ZrPtNiZn in I-4m2 by PET-OMat-S (machine-learned potential) -> volume of the conventional unit cell (8 atoms) 125.2 Å³
rhombohedral IrPd₃Al₄ in R3 by r²SCAN -> cell volume V (hexagonal axes, Z = 3) 343.2 Å³
monoclinic ZrV₂SnSe₈ in C2 by r²SCAN+D3(BJ) -> unit cell volume 558.3 Å³, number of formula units Z 2, volume per atom 23.26 Å³
trigonal Ba₂H₃Br in P3̄m1 by LDA -> unit cell volume 120.6 Å³, number of atoms in the cell 6, volume per atom 20.09 Å³
tetragonal Ag₂Si₂O₅ in I4/mcm by r²SCAN -> conventional cell volume 1169 Å³, number of atoms in the cell 72, volume per atom 16.24 Å³
CaCdCl4 in P2/m by r²SCAN+rVV10 -> volume of the conventional unit cell (6 atoms) 156.5 Å³
orthorhombic Nb₂Se₂IBr in Imm2 by r²SCAN+rVV10 -> volume of the conventional unit cell 599.8 Å³, number of formula units Z 4
monoclinic Mg₄SnZnO₆ in C2/m by SevenNet-0+D3(BJ) (machine-learned potential) -> cell volume 254.8 Å³, number of atoms in the cell 24